Calculated properties

compound, symmetry, case, method, calculated band gap [eV], expt.
monoclinic CuGeSbO5, "C2/c, No. 15", -, DFT-HSE06, 0.72, -
monoclinic FrKMnBr4 (francium potassium manganese bromide), "P2_1/m, No. 11", -, DFT-HSE06, 4.59, -
Cu2SnO3, Cmc21, -, DFT-HSE06, 0.85, -
zinc blende BeTe, -, "+1.5% uniaxial deformation along [001], cell otherwise fixed", DFT-HSE06, 2.68, unstrained BeTe (F-43m): band gap = 2.8 eV
orthorhombic NaLiZnH4 (sodium lithium zinc hydride), "Cmcm, No. 63", -, DFT-HSE06, 4.70, -
monoclinic Cr3CoAs4 (chromium cobalt arsenide), "P2/m, No. 10", -, DFT-HSE06, 0.00, -
orthorhombic NaNi4(PO4)3, "Pnnm, No. 58", -, r2SCAN+U, 3.33, -
monoclinic WCl3Br, "C2/m, No. 12", under 0.5 GPa, PBE0, 1.76, -
Rb3NiO2, P42/mnm, -, r2SCAN+rVV10, 0.72, -
rhombohedral RaPH, "R3m, No. 160", -, DFT-HSE06, 1.70, -
triclinic C17H13F3O5S, "P-1, No. 2", under 1 GPa, rVV10, 1.50, -
NpH2Br, R-3m, -, r2SCAN+rVV10, 1.31, -